AlB2-type CrB2 (space group P6/mmm)
functional: SevenNet-0 (machine-learned potential)
unit-cell volume (Z = 1): 23.00 Å³
volume per atom: 7.668 Å³

AuCsCl₄ (space group C2/c, monoclinic)
functional: r²SCAN+rVV10
unit-cell volume: 722.2 Å³
number of formula units Z: 4

In₄PtCa (space group Cmcm, orthorhombic)
functional: r2SCAN meta-GGA
unit-cell volume: 566.4 Å³
number of atoms in the cell: 24

Nb4FeGeSi2 (space group I4/mcm)
functional: DFT (PBE)
unit-cell volume: 498.9 Å³
number of formula units Z: 4

MgCaSbCl (space group R3̄m, rhombohedral)
functional: rVV10
unit-cell volume (hexagonal axes): 660.8 Å³
number of atoms in the cell: 24
volume per atom: 27.53 Å³

InScYN₃ (space group C2/m, monoclinic)
functional: PET-MAD-S 1.6 (machine-learned potential)
unit-cell volume: 310.3 Å³
number of atoms in the cell: 24
volume per atom: 12.93 Å³

Mg₃S₂Se (space group P3m1, trigonal)
functional: DFT (PBEsol)
unit-cell volume: 142.1 Å³
number of atoms in the cell: 6

Hg₃SbS₄ (space group P4̄3m, cubic)
functional: HSE06 hybrid DFT
unit-cell volume: 225.8 Å³
number of formula units Z: 1

TiGe₂TaO₆ (space group Fm3̄m, cubic)
functional: DFT (PBE)
unit-cell volume: 496.0 Å³
number of formula units Z: 4

Ni₆HfSb (space group P4/mmm, tetragonal)
functional: r2SCAN meta-GGA
unit-cell volume (Z = 1): 100.5 Å³

Fe3In (space group Pm-3m)
functional: r2SCAN meta-GGA
unit-cell volume: 55.50 Å³
number of formula units Z: 1

BiCa₂IO₆ (space group R3, rhombohedral)
functional: DFT (PBEsol)
unit-cell volume (hexagonal axes, 30 atoms): 460.3 Å³
volume per atom: 15.34 Å³

SrAg2 (space group P6/mmm)
functional: r2SCAN meta-GGA
unit-cell volume: 79.92 Å³
number of formula units Z: 1
volume per atom: 26.64 Å³

GaAlIn₂TeSe₃ (space group Cm, monoclinic)
functional: DFT (PBEsol)
unit-cell volume: 426.7 Å³
number of atoms in the cell: 16

ScRhPt2 (space group P4/mmm)
functional: r²SCAN+rVV10
unit-cell volume (Z = 1): 60.90 Å³
volume per atom: 15.23 Å³

ScLu₃C₂Cl₄ (space group Pm, monoclinic)
functional: HSE06+D3(BJ)
unit-cell volume (Z = 1): 190.9 Å³

ScSbSTe₂ (space group R3m, rhombohedral)
functional: PET-OMat-S+D3(BJ) (machine-learned potential)
unit-cell volume (hexagonal axes, Z = 3): 408.8 Å³

low cristobalite (SiO₂)
functional: DFT (PBEsol)
unit-cell volume (12 atoms): 176.8 Å³

Co₃K₂S₄ (space group Ibam, orthorhombic)
functional: r2SCAN meta-GGA
unit-cell volume (Z = 4): 773.6 Å³

Al₂Mg₂₅O₂₈ (space group C2/m, monoclinic)
functional: HSEsol
unit-cell volume (Z = 2): 1001 Å³
volume per atom: 9.100 Å³

W₂NbS₄Te₂ (space group Cm, monoclinic)
functional: rVV10
unit-cell volume: 389.0 Å³
number of atoms in the cell: 18

AlSc₂N₃ (space group I4/mmm, tetragonal)
functional: GAM
unit-cell volume (Z = 2): 129.3 Å³

CoCa₃C₄ (space group C2/m, monoclinic)
functional: mBEEF
unit-cell volume (16 atoms): 251.1 Å³

WZrO₄ (space group I4₁/amd, tetragonal)
functional: r2SCAN meta-GGA
unit-cell volume (24 atoms): 249.7 Å³